First-principles data

Mn(CN)2 in P-43m / DFT (r2SCAN) / density: 1.58 g/cm³ / energy above competing phases: 368 meV/atom / cohesive energy: 5.49 eV/atom
Ga4YLi in P-6m2, #187 / DFT (r2SCAN) / density: 5.63 g/cm³ / energy above competing phases: -43 meV/atom / cohesive energy: 3.41 eV/atom / states at Fermi level: 0.07 per eV per atom
Na4SiO4 in Cmcm, #63 / DFT (r2SCAN) / density: 2.68 g/cm³ / energy above competing phases: 76 meV/atom / cohesive energy: 4.46 eV/atom [experiment: Na4SiO4 (hexagonal): density 2.5 g/cm³]
Na2S2O7 in P1, #1 / DFT (PBEsol) / density: 2.08 g/cm³ [experiment: Na2S2O7 (P-1): density 2.66 g/cm³ (298 K)]
SnCdP2 chalcopyrite / DFT (r2SCAN) / density: 4.77 g/cm³ / energy above competing phases: -26 meV/atom / cohesive energy: 2.95 eV/atom [experiment: density 4.85 g/cm³ (chalcopyrite, 298 K, X-ray)]
YIr2Si2 in I4/mmm / DFT (r2SCAN) / density: 10.73 g/cm³ / energy above competing phases: -95 meV/atom / cohesive energy: 6.72 eV/atom / states at Fermi level: 0.35 per eV per atom
HfSiSe in P4/nmm, #129 / DFT (r2SCAN) / density: 8.20 g/cm³ / energy above competing phases: -36 meV/atom / cohesive energy: 5.62 eV/atom / states at Fermi level: 0.17 per eV per atom [experiment: density 8.65 g/cm³ (tetragonal, X-ray density)]
PtPd2GdB in P4mm, #99 / DFT (r2SCAN) / density: 12.02 g/cm³ / cohesive energy: 5.63 eV/atom / states at Fermi level: 0.16 per eV per atom
OsNi2Re in Cmcm, #63 / DFT (r2SCAN) / density: 16.56 g/cm³ / energy above competing phases: 108 meV/atom / cohesive energy: 6.19 eV/atom / states at Fermi level: 0.76 per eV per atom
In4PrTe5 in R-3m, #166 / DFT (r2SCAN) / density: 6.25 g/cm³ / energy above competing phases: 92 meV/atom / states at Fermi level: 0.44 per eV per atom
SnPdTh in Pnma, #62, no spin / DFT (r2SCAN) / density: 10.67 g/cm³ / cohesive energy: 5.29 eV/atom / states at Fermi level: 0.566 per eV per atom
Nb4Ta3B5C3 in Imm2, #44 / DFT (PBE) / density: 10.06 g/cm³ / energy above competing phases: 11 meV/atom / cohesive energy: 7.85 eV/atom / states at Fermi level: 0.22 per eV per atom
InPt2Ca2 in C2/c, #15 / DFT (r2SCAN) / density: 8.58 g/cm³ / energy above competing phases: -34 meV/atom / cohesive energy: 4.57 eV/atom / states at Fermi level: 0.32 per eV per atom
YLiCs2Sb2 in Ibam, #72 / DFT (r2SCAN) / density: 4.17 g/cm³ / cohesive energy: 2.92 eV/atom
BiGa2Te2 in P-3m1 / r2SCAN+D4 / density: 6.17 g/cm³ / energy above competing phases: 27 meV/atom / states at Fermi level: 0.05 per eV per atom
AlRhCaSi2 in P4/nmm, #129 / DFT (PBE) / density: 4.19 g/cm³ / energy above competing phases: 36 meV/atom / cohesive energy: 4.66 eV/atom / states at Fermi level: 0.41 per eV per atom